Computed values

LiPt4PBi2 (space group No. 123) was studied in MACE-MPA-0 (machine-learned potential), where its conventional cell volume equals 199.2 Å³ and its number of formula units Z equals 1. Within r2SCAN meta-GGA, Al4GeO4 (space group No. 36) is found to have a volume of the conventional unit cell of 557.8 Å³ and a number of atoms in the cell of 36. TaNi2Cu (space group I4/mmm) was studied in LAK, where its volume of the unit cell (8 atoms) equals 103.6 Å³ and its volume per atom equals 12.96 Å³. PdWS2Se2 (space group No. 164) was studied in vdW-DF3-opt1, where its unit cell volume (Z = 1) equals 115.0 Å³ and its volume per atom equals 19.16 Å³.